{"compound": "monoclinic Ag8Cu", "space_group": "C2/m, #12", "method": "r2SCAN", "electric field gradient (EFG) V_zz at copper nuclei [×10²¹ V/m²]": -0.38, "EFG asymmetry parameter η at the Cu site": 0.33, "Cu quadrupolar coupling magnitude [MHz]": 2.03, "maximum copper nuclear quadrupole resonance (NQR) frequency [MHz]": 1.03}
{"compound": "AlCrMgO4 spinel", "space_group": "Imma, #74", "method": "HSE06", "largest site-resolved magnetic moment [μ_B]": 2.45, "volume magnetization μ_0M [T]": 0.00, "energy of the lowest non-ferromagnetic order relative to the ferromagnetic state [meV per magnetic atom]": -18}
{"compound": "interface between amorphous Sc0.9La0.1O0.91N0.39 and GaN", "method": "r²SCAN with hybrid band edges", "remark": "a learned potential made the glass", "valence-band offset ΔE_v (barrier for holes) [eV]": -0.368}
{"compound": "orthorhombic Al4Co2Ir3Rh", "space_group": "Amm2, #38", "method": "optB88-vdW+SOC", "DOS within ~0.2 eV of E_F [states/eV per atom]": 0.656}